| Compound | Symmetry | Theory | Result |
|---|---|---|---|
| rhombohedral Pb₄CaTe₅ | R-3m | r2SCAN | cell volume (hexagonal axes, Z = 3) 1037 Å³ |
| Ba2In2O5 | Ima2 | HSE06 | cell volume 610.6 Å³; number of atoms in the cell 36 |
| cubic NiOsBe₂ | Fm-3m | r2SCAN | cell volume 157.1 Å³; number of formula units Z 4; volume per atom 9.820 Å³ |
| orthorhombic CoPtSi₂ | Pmc2₁ | PBEsol | cell volume 104.5 Å³; number of atoms in the cell 8 |
| monoclinic Fe₂Co₂Ni₅Au₃ | Cm | PBEsol | cell volume (24 atoms) 294.8 Å³ |
| rhombohedral Zn₃GaAlO₆ | R3m | r2SCAN | cell volume (hexagonal axes, 33 atoms) 353.1 Å³; volume per atom 10.70 Å³ |
| trigonal V₂SSe₂ | P-3m1 | PBE+D3(BJ) | cell volume 113.4 Å³; number of atoms in the cell 5 |
| trigonal SiSbCl | P3m1 | rev-vdW-DF2 | cell volume 75.99 Å³; number of formula units Z 1 |
| LaMn2In2B | P4/mmm | PET-OMat-S (machine-learned potential) | cell volume (6 atoms) 110.2 Å³ |
| tetragonal NbPd₂Pt | I4/mmm | r2SCAN | cell volume (Z = 2) 123.3 Å³ |
| trigonal Ga₂AlN₃ | P31m | LDA | cell volume (Z = 2) 129.8 Å³ |
| monoclinic RhCoPt₂ | C2/m | SevenNet-l3i5 (machine-learned potential) | cell volume 115.6 Å³; number of formula units Z 2 |
| Ga2SeS | P-6m2 | LDA | cell volume 175.1 Å³; number of atoms in the cell 8; volume per atom 21.88 Å³ |
| monoclinic ScAgSe₂ | P2/m | r2SCAN | cell volume (Z = 2) 190.3 Å³ |
| monoclinic Ge₅S₂Se₂Te | C2/m | PBEsol | cell volume 429.2 Å³; number of formula units Z 2 |
| Mn2Co2Ni5 | C2/m | MACE-MPA-0 (machine-learned potential) | cell volume (18 atoms) 204.7 Å³ |
| monoclinic Ag₄HgGe₂O₇ | Cc | PBEsol | cell volume (56 atoms) 799.3 Å³ |
| rhombohedral TiTaC₂ | R3m | SevenNet-0 (machine-learned potential) | cell volume (hexagonal axes) 130.6 Å³; number of atoms in the cell 12 |
| cubic Fe₇Pd | Im-3m | EAM (force field) | cell volume 192.5 Å³; number of atoms in the cell 16 |
| LiLa2Sn6 | Cmmm | r2SCAN | cell volume (Z = 2) 491.8 Å³; volume per atom 27.32 Å³ |
| BaMn2As2 | I4/mmm | r2SCAN | cell volume 233.7 Å³; number of atoms in the cell 10 |
| CoSnF4 | P2/c | r2SCAN+U+rVV10 | cell volume 168.0 Å³; number of formula units Z 2; volume per atom 14.00 Å³ |
| cubic SnSrTi₂O₆ | Fm-3m | PBEsol | cell volume 473.4 Å³; number of formula units Z 4 |
| BaCa3Sr4Cd8 | R3m | PET-OMat-S (machine-learned potential) | cell volume (hexagonal axes, 48 atoms) 1743 Å³ |